When In2SbAs (space group P-4m2) is calculated with r2SCAN+rVV10, the daylight transmittance at a film thickness of 10 nm is 36 %, the localised surface plasmon Q factor (−ε$_1$/ε$_2$) for 633 nm light is 0.00, the 633 nm reflectivity is 40 % and the polarization-dependent reflectance difference (633 nm) is 4 points.